Calculated properties

Calculations on Ta<sub>2</sub>Ni<sub>3</sub>S<sub>8</sub> (space group Pbam, No. 55) with DFT (r2SCAN) yield a conventional cell volume (Z = 2) of 491.7 Å³.
With DFT (LDA), we obtain for FeCoF<sub>2</sub>Cl<sub>2</sub> (space group Cmmm, No. 65) a unit cell volume of 166.1 Å³ and a number of atoms in the cell of 12.
With DFT (PBEsol), we obtain for TaVN (space group P4/nmm) a volume of the unit cell of 68.24 Å³ and a number of atoms in the cell of 6.
With DFT (r2SCAN), we obtain for Ba<sub>4</sub>Al<sub>6</sub>O<sub>12</sub>(O<sub>2</sub>) (space group Cmc2<sub>1</sub>, No. 36) a cell volume V (Z = 4) of 1653 Å³ and a volume per atom of 17.22 Å³.
With DFT (r2SCAN), we obtain for ZnCdSe<sub>2</sub> (space group Cm, No. 8) a unit-cell volume of 410.8 Å³ and a number of formula units Z of 4.
With DFT (r2SCAN), we obtain for K<sub>2</sub>TeCl<sub>4</sub>Br<sub>2</sub> (space group I4/mmm, No. 139) a conventional cell volume (Z = 2) of 560.1 Å³.
Calculations on BaGdFe<sub>2</sub>O<sub>5</sub> (space group Pmma, No. 51) with r2SCAN+U yield a cell volume (18 atoms) of 238.1 Å³ and a volume per atom of 13.23 Å³.
With DFT (LDA), we obtain for GePb<sub>9</sub> (space group R3m, No. 160) a conventional cell volume (hexagonal axes) of 1139 Å³ and a number of formula units Z of 3.
Calculations on NiIn<sub>2</sub> (space group Fm-3m, No. 225) with HISS yield a unit-cell volume (12 atoms) of 230.5 Å³.
With SG4, we obtain for YbAu<sub>3</sub>B<sub>2</sub> (space group P6/mmm, No. 191) a unit cell volume of 89.70 Å³, a number of formula units Z of 1 and a volume per atom of 14.95 Å³.
Calculations on Sr<sub>4</sub>CoNi<sub>3</sub>Ga<sub>8</sub> (space group Cm, No. 8) with SevenNet-l3i5 (machine-learned potential) yield a unit cell volume of 658.4 Å³ and a number of formula units Z of 2.
With DFT (r2SCAN), we obtain for ordered ZnSn<sub>0.5</sub>Ge<sub>0.5</sub>As<sub>2</sub> (space group I-4, No. 82) a unit cell volume of 382.4 Å³ and a number of atoms in the cell of 16.